According to r2SCAN meta-GGA, amorphous nickel-tantalum-boron (50 at.% Ni, 10 at.% Ta and 40 at.% B) (remark: a learned potential made the glass; this method failed its lab check) has a total thermal conductivity at 300 K of 4.75 W/(m K), an electronic thermal conductivity at 300 K of 4.10 W/(m K) and a vibrational thermal conductivity at 300 K of 0.65 W/(m K).